formula  space group  functional  Vzz at the Ta nucleus [×10²¹ V/m²]  asymmetry parameter η of the Ta EFG tensor  magnitude of CQ(Ta) [MHz]  highest nuclear quadrupole resonance frequency of tantalum [MHz]  Vzz at the Al nucleus [×10²¹ V/m²]
TaNi₆Al intermetallic  P4/mmm, no. 123  r2SCAN  3.51  0.00  269  57.7  -0.02